Crystal & Symmetry & Functional & Basal-plane hole effective mass [mₑ] & Hole effective mass along [001] [mₑ] \\
\hline
EuPtSbO6 & P-31c & r2SCAN & 2.9 & 7.1 \\